Computed values

orthorhombic sodium hydroxide (space group Cmcm) / r2SCAN meta-GGA / unit-cell volume 113.4 Å³ / number of atoms in the cell 12
Ti2CAs (space group R-3m) / PET-OMAD-S (machine-learned potential) (remark: doubtful: it relaxed to a cell whose proportions differ from the given one's by over 8%) / volume of the conventional unit cell (hexagonal axes, Z = 3) 157.3 Å³ / volume per atom 13.11 Å³
triclinic Y$_{4}$CuFe$_{3}$O$_{12}$ (space group P-1) / r²SCAN+U / unit cell volume (Z = 1) 223.0 Å³
Li7VO6 (space group R3) / PBE+U / volume of the unit cell (hexagonal axes, Z = 3) 371.7 Å³
tetragonal Fe$_{2}$Ni$_{9}$Pd (space group P4/mmm) / r2SCAN meta-GGA / unit-cell volume 133.6 Å³ / number of atoms in the cell 12 / volume per atom 11.13 Å³
cubic LiPd$_{2}$Pb (space group Fm-3m) / AM05 / cell volume V 258.7 Å³ / number of formula units Z 4
rhombohedral HgSn(BO$_{3}$)$_{2}$ (space group R-3) / r²SCANh / conventional cell volume (hexagonal axes, Z = 3) 328.5 Å³
monoclinic BiSbS$_{3}$ (space group C2/m) / r²SCAN+D3(BJ) / unit cell volume 516.8 Å³ / number of formula units Z 4 / volume per atom 25.84 Å³